Simulation summary

| formula | symmetry | system | method | remark | result |
|---|---|---|---|---|---|
| β-As2Te3 | - | - | r2SCAN+D4 | - | interlayer slip barrier per unit area 2.09 meV Å⁻²; barrier height for layer gliding (at the higher-barrier gap where there are two) 2.09 meV Å⁻² |
| IrSbTe | P2_13 | - | r²SCAN | - | ΔEf -0.48 eV/atom |
| Nb5Ba2O9 | P4/mmm | - | PBEsol+DMFT | - | largest lasting magnetic moment of any d shell in the paramagnetic regime 0.148 Bohr magnetons; instantaneous d-shell moment (maximum over sites) 1.551 Bohr magnetons; m*/m_band 1.160 |
| IrPt4 | R-3m | - | r²SCAN | - | Ir 5d electron count per atom (filled states) 7.8; centroid of the occupied Ir 5d PDOS (EF = 0) -3.62 eV; Pt 5d electron count per atom (filled states) 8.9; centroid of the occupied Pt 5d PDOS (EF = 0) -3.58 eV |
| Zr4Pb2N3 | P-3m1 | - | r²SCAN | - | ΔEf -1.32 eV/atom |
| Ag/a-Al2O3 interface | - | - | r2SCAN with HSE06 band edges | a learned potential made the glass; doubtful | p-type Schottky barrier height 4.265 eV |
| film of K3Sb(0001) (P6_3/mmc) on RbH(100) (Fm-3m) | - | - | r2SCAN+rVV10 | - | work of separation W_sep 0.212 J m⁻²; smallest cross-interface atomic separation 2.69 Å; interfacial dipole shift 0.512 eV |
| Ti3Sn | Pm-3m | - | PBEsol+DMFT | - | largest lasting magnetic moment of any d shell in the paramagnetic regime 0.373 Bohr magnetons; instantaneous d-shell moment (maximum over sites) 1.699 Bohr magnetons; m*/m_band 1.352 |
| V4Mo | R-3m | (0001) surface, 17.4 Å film | r2SCAN+SOC | - | work function φ 3.83 eV |
| CoFeHfSc | F-43m | - | r²SCAN | - | elastic constant C11 252 GPa; elastic constant C12 59.7 GPa; elastic constant C44 65.4 GPa |
| C10H11MnO3 | P21/m | - | r2SCAN+rVV10 | - | EFG Vzz (Mn) -5.43 ×10²¹ V/m²; electric field gradient asymmetry η at the manganese nucleus 0.81; Mn quadrupolar coupling constant CQ (absolute value) 43.3 MHz; highest-frequency Mn NQR line 11.8 MHz |
| CuRuY3 | Pmmn | - | r²SCAN | - | nearest-neighbour Ru–Cu distance 2.56 Å; nearest-neighbour Y–Ru distance 2.78 Å |